Calculated properties

Compound	Symmetry	Method	Result
AlGaN4Sc2	Imm2	MACE-MPA-0+D3(BJ) (machine-learned potential)	unit cell volume 326.5 Å³; number of formula units Z 4
Nb5Te2	I4/mmm	r2SCAN+D3(BJ)	conventional cell volume (14 atoms) 291.2 Å³; volume per atom 20.80 Å³
AgAlCu2	Pm	EAM (force field)	cell volume V 117.4 Å³; number of formula units Z 2
AgPS3	C2/m	PBE+D3(BJ)	unit cell volume 404.0 Å³; number of atoms in the cell 20; volume per atom 20.20 Å³
BaO8Sn3Sr	Cm	rigid-ion Morse (force field)	conventional cell volume 410.5 Å³; number of atoms in the cell 26
ordered Cd0.5Zn0.5O	R3m	PET-OMAD-S (machine-learned potential)	cell volume V (hexagonal axes, 12 atoms) 165.8 Å³; volume per atom 13.81 Å³
F6PtTl2	Fm-3m	r²SCAN	volume of the unit cell 629.6 Å³; number of formula units Z 4; volume per atom 17.49 Å³
silicon dioxide (SiO2)	C2221	r²SCAN	cell volume (Z = 8) 357.1 Å³
Ca2FO6Ta2	Fd-3m	GGA-PBEsol	unit cell volume (88 atoms) 1082 Å³
Fe2Ni3O6	C2/m	r²SCAN	cell volume V (22 atoms) 215.2 Å³; volume per atom 9.780 Å³
I6TeTl2	P21/c	r²SCAN	cell volume 762.3 Å³; number of atoms in the cell 18
Ni4PdSi10	Immm	PET-OMat-S (machine-learned potential)	conventional cell volume 417.2 Å³; number of atoms in the cell 30
AlC2CsO3S3	P1	PBEsol+D3(BJ)	unit cell volume (10 atoms) 172.5 Å³; volume per atom 17.25 Å³
As2InK2Sr	Pmc21	r2SCAN+rVV10	conventional cell volume (Z = 2) 362.2 Å³
InVO4	Cmcm	GGA-PBEsol	cell volume 326.4 Å³; number of atoms in the cell 24
ZrNiAuAl	P-3m1	r²SCAN	conventional cell volume (Z = 2) 132.0 Å³
CCa2	Fm-3m	PBEsol+SOC	unit cell volume (Z = 4) 239.3 Å³; volume per atom 19.95 Å³
AuLa2O2	I4/mmm	OFR2	unit cell volume (10 atoms) 205.4 Å³
AuO4V	C2/c	PBE+U	unit cell volume 423.4 Å³; number of atoms in the cell 24
ordered Cd0.25Zn0.75O	P-4m2	MACE-MPA-0 (machine-learned potential)	conventional cell volume (8 atoms) 107.6 Å³
InPd2U2	P4/mbm	r²SCAN	unit-cell volume 228.0 Å³; number of atoms in the cell 10
Al8SrZr	C2/m	r²SCAN	volume of the unit cell (20 atoms) 402.5 Å³
Ba2Th3N4	P-3m1	r²SCAN	unit cell volume 198.6 Å³; number of atoms in the cell 9
hafnium molybdate (HfMo2O8)	P-3m1	r2SCAN+rVV10	unit cell volume 168.6 Å³; number of atoms in the cell 11; volume per atom 15.33 Å³